With PBEsol, we obtain for Al7As3Sb4 (space group R3m) a K_0 of 60 GPa. Calculations on a (111)-oriented surface of Sr5CaO6 (space group C2/m) (Sr2O2 termination above SrCaO2) with r2SCAN yield a surface formation energy of 0.97 J/m². Calculations on Sr2Ac2S5 (space group Cmce) with r²SCAN+rVV10 yield a V_zz at the Sr nucleus of -6.33 ×10²¹ V/m², a Sr quadrupolar asymmetry parameter η_Q of 0.88, a magnitude of the Sr quadrupole coupling constant of 46.7 MHz, a frequency of the uppermost Sr NQR line of 7.27 MHz, a V_zz at the Ac nucleus of 11.3 ×10²¹ V/m² and an Ac quadrupolar asymmetry parameter η_Q of 0.50. Calculations on a (001)-oriented surface of La2O2Te (space group I4/mmm) with r2SCAN yield a surface formation energy of 0.70 J/m². With r²SCAN+U+rVV10, we obtain for Na3Li3MnI8 (space group R-3m) an effective mass of holes in the a–b plane of 1.4 m₀ and a hole effective mass along the c axis of 2.4 m₀. Calculations on YInSe3 (space group R3m) with r²SCAN+rVV10 yield a first moment of the normalized yttrium partial phonon density of states of 147 cm-1, a first moment of the normalized indium partial phonon density of states of 123 cm-1 and a first moment of the normalized selenium partial phonon density of states of 139 cm-1. Calculations on NaCl-type CdTe with r²SCAN+rVV10 yield a magnetic moment per atom of 0.00 μ_B/atom. With r2SCAN, we obtain for Zr2TiPd3 (space group Imma) a magnetic moment per atom of 0.00 μ_B/atom. With r²SCAN+rVV10 and r²SCAN, we obtain for Ba2ScGaS5 (space group Cmc21) a band center of the strongest IR absorption of 229 cm-1, a band strength A of the most intense IR absorption of 731 km/mol, a total IR intensity of 3884 km/mol and a highest polar longitudinal optical phonon frequency of 397 cm-1. With r2SCAN, we obtain for Y2IrAuAl4 (space group Amm2) an atomic volume of 19.2 Å^3/atom. Calculations on ordered BeTe0.5S0.5 (space group I-42d) with r2SCAN yield a K_0 of 75 GPa. With r2SCAN, we obtain for BaAuGe (space group P213) a 4p orbital population per Ge atom (occupied states) of 3.6 and a band center ε_4p − E_F of occupied Ge states of -2.43 eV.